Compound; Symmetry; System; Theory; Result
Ti8ON7; Fm-3m; -; r²SCAN; mean interband ε2 from 800 to 2500 nm 53
FeCuZn2 intermetallic; R-3m; -; r²SCAN; "interband ε2 (0.5 eV) 79; interband ε2 (0.75 eV) 59; interband ε2 (1 eV) 70; interband ε2 (1.25 eV) 45; interband ε2 (1.5 eV) 30; interband ε2 (2 eV) 15"
La4GePSe2; P2/m; -; r2SCAN+rVV10; "interband ε2 (0.5 eV) 1.7; interband ε2 (0.75 eV) 1.1; interband ε2 (1 eV) 2.4; interband ε2 (1.25 eV) 6.2; interband ε2 (1.5 eV) 6.9; interband ε2 (2 eV) 5.4"
magnesium iron vanadium oxide (Mg2FeV3O11); P-1; -; r2SCAN+U; "elastic constant (C11) 214 GPa; elastic constant (C12) 86.6 GPa; elastic constant (C13) 102 GPa; elastic constant (C22) 229 GPa; elastic constant (C23) 71.6 GPa; elastic constant (C33) 175 GPa"
nickel palladium silicide (NiPd3Si4); P21/m; -; r²SCAN; "mean phonon frequency (Ni) 184 cm-1; mean phonon frequency (Pd) 144 cm-1; mean phonon frequency (Si) 283 cm-1"
Ba2GaGeN; P21/m; electrons as charge carriers; HSE06 + spin-orbit coupling; "highest power factor over relaxation time (300 K) 7.9 ×10¹⁰ W/(m K² s); highest power factor over relaxation time (600 K) 21 ×10¹⁰ W/(m K² s); highest power factor over relaxation time (900 K) 35 ×10¹⁰ W/(m K² s)"
beryllium zinc tin arsenide (BeZnSn2As4); I-42m; (101) surface, terminated by a half layer of Sn over As, from the bulk band edges; HSE; surface ionization energy 5.12 eV
tartaric acid (C4H6O6); P21; -; r2SCAN+rVV10; elastic constant (C46) -0.1 GPa
indium chromium fluoride (InCrF6); R-3; (10-14) surface, terminated by F over F and InCrF2; r2SCAN+U; "filled surface states above valence top 0.67 eV; empty surface states below conduction bottom 0.16 eV; tensile surface stress averaged over directions 0.3 N/m"
La2YSnO; P4/mmm; -; r²SCAN; "mean Bader basin volume (La) 24.8 Å³; mean Bader basin volume (Y) 19.0 Å³; mean Bader basin volume (Sn) 42.4 Å³; mean Bader basin volume (O) 12.6 Å³"
TaTeCl9; P-1; -; r2SCAN+rVV10; "elastic constant (C24) -0.1 GPa; elastic constant (C25) -0.3 GPa; elastic constant (C26) -0.9 GPa; elastic constant (C34) -0.4 GPa; elastic constant (C35) -2.5 GPa; elastic constant (C36) 0.7 GPa"
Ti4In5Al2; P2/m; -; r²SCAN; "field gradient Vzz (Al) -1.36 ×10²¹ V/m²; field gradient's asymmetry (Al) 0.45; quadrupole coupling size (Al) 4.84 MHz; highest NQR line (Al) 1.40 MHz"
potassium thallium fluoride (KTlF2); P21/m; -; r²SCAN; "energy above hull 24 meV/atom; cohesive energy 3.55 eV/atom; density 5.78 g/cm³; formation energy with spin-orbit coupling -2.339 eV/atom"
YCuSnTeSe2; Cmcm; -; r2SCAN+rVV10 shifted to the HSE06 gap; "refractive index at long wavelengths 3.38; electronic permittivity 11.4; refractive index at 589 nm 4.47; birefringence at long wavelengths 0.357; birefringence at 589 nm 0.991; onset of direct absorption at 1 per μm 1.92 eV"
Cu2CoSnS4; I-42m; -; r²SCAN; isochoric specific heat at 298 K 0.418 J/(g K)
K3AgPu2O9; P-3m1; -; r2SCAN+U; energy of formation -2.06 eV/atom